Computed values

Na₂₃Sb₇S₃₁ (#5)
functional: DFT-r2SCAN
unit cell volume: 2948 Å³
number of atoms in the cell: 122

Ti₃Co (#12)
functional: DFT-PBEsol
unit cell volume (Z = 2): 114.3 Å³

Fe₃NiRh₆ (#11)
functional: DFT-r2SCAN
unit cell volume (20 atoms): 263.6 Å³

Mg₃ZnO₄ (#65)
functional: DFT-HSE06
unit cell volume (16 atoms): 150.3 Å³

ScIn₂Te₂S₂ (#8)
functional: DFT-PBEsol
unit cell volume: 363.2 Å³
number of atoms in the cell: 14

K₄SiSe₄ (#114)
functional: DFT-r2SCAN
unit cell volume: 591.1 Å³
number of formula units Z: 2

TiGeTe₄ (#18)
functional: N12
unit cell volume: 324.4 Å³
number of formula units Z: 2

BaFe₂GeSe₆ (#1)
functional: DFT-r2SCAN
unit cell volume: 265.3 Å³
number of atoms in the cell: 10

NbVFe (Imma)
functional: DFT-PBEsol
unit cell volume: 161.7 Å³
number of formula units Z: 4

TbB2 (P6/mmm)
functional: DFT-HSE06
unit cell volume (3 atoms): 36.57 Å³

ScPdAs (#11)
functional: DFT-r2SCAN
unit cell volume (18 atoms): 307.4 Å³
volume per atom: 17.08 Å³

AgCu (#156)
functional: DFT-r2SCAN
unit cell volume (4 atoms): 58.45 Å³
volume per atom: 14.61 Å³